Within r²SCAN, TiNi5Pt6 (Cmmm) is found to have a ρλ product along the least favorable axis of 11.3 ×10⁻¹⁶ Ω m² and a charge-current spin polarization P_j of 26 %. RhPtGe2 (P2_1/m, #11) was studied in r²SCAN, where its ρλ product along the least favorable axis equals 54.4 ×10⁻¹⁶ Ω m². Cs4IrH6 (R-3c, #167) was studied in r²SCAN+rVV10, where its ρλ product along the least favorable axis equals 58.5 ×10⁻¹⁶ Ω m². Within r²SCAN, LaPdSn (P-62m) is found to have a ρλ product along the least favorable axis of 75.5 ×10⁻¹⁶ Ω m². Within r²SCAN, Mg2Pd5In (Pbam) is found to have a ρλ product along the least favorable axis of 20.6 ×10⁻¹⁶ Ω m². Zr2AsTe (P6_3/mmc, #194) was studied in r²SCAN, where its ρλ product along the least favorable axis equals 37.4 ×10⁻¹⁶ Ω m². Pt5Ga3 (Cmmm, #65) was studied in r²SCAN, where its ρλ product along the least favorable axis equals 30.9 ×10⁻¹⁶ Ω m². Within r²SCAN, ZrCuAuAl (P-6m2, #187) is found to have a ρλ product along the least favorable axis of 23.3 ×10⁻¹⁶ Ω m². Zr2Rh2Ag (P4/mbm, #127) was studied in r²SCAN, where its ρλ product along the least favorable axis equals 24.7 ×10⁻¹⁶ Ω m². Within r²SCAN, CuNiCoS4 (Imma) is found to have a ρλ product along the least favorable axis of 48.4 ×10⁻¹⁶ Ω m². Co2ZnC (R-3m) was studied in r²SCAN, where its ρλ product along the least favorable axis equals 38.4 ×10⁻¹⁶ Ω m². Within r²SCAN, Pd2Zn (I4/mmm) is found to have a ρλ product along the least favorable axis of 10.3 ×10⁻¹⁶ Ω m². PtAgAuZn (P4mm, #99) was studied in r²SCAN, where its ρλ product along the least favorable axis equals 11.4 ×10⁻¹⁶ Ω m². Within r²SCAN, LaCu2Sn2 (C2/m) is found to have a ρλ product along the least favorable axis of 25.3 ×10⁻¹⁶ Ω m². Ba8Ca (I4/mmm, #139) was studied in r²SCAN, where its ρλ product along the least favorable axis equals 60.2 ×10⁻¹⁶ Ω m² and its charge-current spin polarization P_j equals 42 %. Nb2Ir9Cu (P4/mmm, #123) was studied in r²SCAN, where its ρλ product along the least favorable axis equals 19.2 ×10⁻¹⁶ Ω m². Within r²SCAN, SrCaAgGa (Amm2, #38) is found to have a ρλ product along the least favorable axis of 27.3 ×10⁻¹⁶ Ω m². Sc6Rh5Cu (Immm) was studied in r²SCAN, where its ρλ product along the least favorable axis equals 20.1 ×10⁻¹⁶ Ω m². Mo3Cr3B4 (Amm2) was studied in r²SCAN, where its ρλ product along the least favorable axis equals 21.5 ×10⁻¹⁶ Ω m². Within r²SCAN, Fe5Co2 (I4/mmm) is found to have a ρλ product along the least favorable axis of 12.3 ×10⁻¹⁶ Ω m² and a charge-current spin polarization P_j of 79 %. Within r²SCAN, Sr5CaAu6 (Immm, #71) is found to have a ρλ product along the least favorable axis of 12.7 ×10⁻¹⁶ Ω m². MoCo2Zn (P4/mmm) was studied in r²SCAN, where its ρλ product along the least favorable axis equals 20.5 ×10⁻¹⁶ Ω m². Pt3SnBi5 (P2/m, #10) was studied in r²SCAN+rVV10, where its ρλ product along the least favorable axis equals 33.9 ×10⁻¹⁶ Ω m². Zn (R-3m, #166) was studied in r²SCAN, where its ρλ product along the least favorable axis equals 10.8 ×10⁻¹⁶ Ω m². Within r²SCAN, LaMg2Zn4 (I4/mmm) is found to have a ρλ product along the least favorable axis of 20.1 ×10⁻¹⁶ Ω m². Ba2NiAu6Ge (R-3m, #166) was studied in r²SCAN, where its ρλ product along the least favorable axis equals 23.2 ×10⁻¹⁶ Ω m². CaLa (Pmmn) was studied in r²SCAN, where its ρλ product along the least favorable axis equals 65.0 ×10⁻¹⁶ Ω m². Hf3RuAl3Si2 (P-62m, #189) was studied in r²SCAN, where its ρλ product along the least favorable axis equals 24.1 ×10⁻¹⁶ Ω m² and its charge-current spin polarization P_j equals -3 %. Ni9Zn2Ge (P4/mmm, #123) was studied in r²SCAN, where its ρλ product along the least favorable axis equals 16.2 ×10⁻¹⁶ Ω m² and its charge-current spin polarization P_j equals 19 %. Within r²SCAN, TiCr (P2_1/m, #11) is found to have a ρλ product along the least favorable axis of 30.3 ×10⁻¹⁶ Ω m². ScHfCo2Al4 (Amm2, #38) was studied in r²SCAN, where its ρλ product along the least favorable axis equals 19.6 ×10⁻¹⁶ Ω m². Ir3Zn2 (R-3m, #166) was studied in r²SCAN, where its ρλ product along the least favorable axis equals 40.9 ×10⁻¹⁶ Ω m².